## Al11O15N (P1, No. 1), N on the O site (N_O), site 1a at 0.78 0.74 0.99
r2SCAN with HSE06 band edges results
number of unpaired electrons in the +1 charge state: 0.00
number of unpaired electrons in the 0 charge state: 1
number of unpaired electrons in the -1 charge state: 0.00

## FrLuSe2 (R-3m, No. 166)
r2SCAN results
softest optical mode frequency at q = 0 (negative if unstable): 43.81 1/cm
relative permittivity ε_r (electronic contribution, averaged over directions): 5.297
static refractive index n(0) averaged over directions: 2.301
birefringence Δn (n_e − n_o): -0.118

## C12H16BrNO3 (P-1, No. 2)
r2SCAN+rVV10 results
V/N: 8.9 Å³/atom

## Ca4Y2Mn3Al9 (P-3m1, No. 164), double counting: fixed, bands: pbesol, kelvin: 600
PBEsol+DMFT at 600 K with a fixed double counting results
share of the density of states projected onto magnetic ions at the poorer gap edge in dynamical mean-field theory (0 if there is no gap or a wide band sets it): 0.00 %
average long-lived magnetic moment of the Mn atoms from DMFT: 3.55 μB

## Cs4HF3 (Pm-3m, No. 221)
r2SCAN+rVV10 results
energy above hull (E_hull): 7 meV/atom
cohesion energy: 3.27 eV atom⁻¹
density: 4.54 g/cm³

## Cs2SrTa6Cl18 (R-3)
r2SCAN+rVV10 results
V/N: 24.9 Å³/atom

## Y3SiC (Pm-3m, No. 221)
LDA results
remark: doubtful: it includes the strain energy of another functional's geometry
E_f: -0.55 eV atom⁻¹

## MnS2O6F2 (P-3)
r2SCAN+U+rVV10 shifted to the HSE06 gap results
n(E ⊥ c) at 589 nm: 1.57
refractive index along the c axis at 589 nm: 1.51

## CsTbSiS4 (P212121, No. 19), at 300 K
r2SCAN+rVV10 results
median free path of the heat carriers: 14 nm
median group velocity of heat-carrying phonons: 1.6 km s⁻¹
τ_median of heat-conducting phonons: 9.3 ps

## V5O12 (C2, No. 5)
r2SCAN+U results
calculated band gap: 1.20 eV

## Sr3Cu3Zn (Cmcm)
r2SCAN results
worst-axis ρ_0λ: 58.2 ×10⁻¹⁶ Ω m²

## Mn6AlGe (Pm-3, No. 200)
r2SCAN results
average Bader charge of Mn: 0.09 e
average Bader charge of Al: 0.45 e
average Bader charge of Ge: -0.98 e

## Sr2AgAu6Ge (C2/m)
r2SCAN results
absorption cross section per particle volume (C_abs/V) for a small sphere immersed in water, 400 to 700 nm: 26 μm²/μm³
absorption cross section per particle volume (C_abs/V) for a small sphere immersed in water, 700 to 1350 nm: 4.6 μm²/μm³

## Cs2Sr2PAs (P4mm, No. 99)
PBEsol results
conduction-band effective mass: 0.23 mₑ

## BeNa2I3Br (Cm, No. 8)
PBEsol results
E_f: -1.19 eV atom⁻¹

## BaYMgNbO6 (P1, No. 1)
r2SCAN results
elastic stiffness C45: -5.6 GPa
elastic stiffness C46: 1.9 GPa
elastic stiffness C56: -11.2 GPa